Computed values

According to DFT-HSE06, Ca2RhTaO6 (space group P21/c) has a theoretical band gap of 3.0 eV.
According to DFT-HSE06, H at an interstitial site in tetragonal MgAs2 (space group I4122, #98) has a transition level above valence band (+1/-1) of 1.20 eV and a transition level below conduction band (+1/-1) of 0.29 eV.
According to r²SCAN+rVV10 shifted to the HSE06 gap, monoclinic ReBr2Cl2 (space group C2/m, #12) has a refractive index at long wavelengths of 2.44, an electronic permittivity of 5.94, a refractive index at 589 nm of 2.75, a birefringence at long wavelengths of 0.316, a birefringence at 589 nm of 0.494 and an onset of direct absorption at 1 per μm of 2.38 eV.
At the r²SCAN+rVV10 shifted to the HSE06 gap level, Rb3Dy2HoS6 (space group C2/m) shows a refractive index at long wavelengths of 2.15, an electronic permittivity of 4.63, a refractive index at 589 nm of 2.25, a birefringence at long wavelengths of 0.085, a birefringence at 589 nm of 0.107 and a Abbe number of 16.
At the DFT-PBEsol level, monoclinic Ti2NbMo5 (space group C2/m, #12) shows a volume of 16 Å³/atom.
According to DFT-HSE06, monoclinic Rb3ZrS3 (space group C2/m, #12) has a theoretical band gap of 0.9 eV.
According to DFT-r2SCAN, rhombohedral Cs2NaAg3F12 (space group R-3, #148) has a formation energy of -1.9 eV/atom.
According to DFT-r2SCAN, orthorhombic La3Mg4Ge4 (space group Immm, #71) has a plasma frequency of 2.48 eV, a rms Fermi velocity of 4.52 ×10⁵ m/s, a resistivity times mean free path of 40.0 ×10⁻¹⁶ Ω m², a lowest plasma frequency of 1.32 eV, a highest plasma frequency of 2.92 eV and a resistivity times mean free path along best axis of 28.9 ×10⁻¹⁶ Ω m².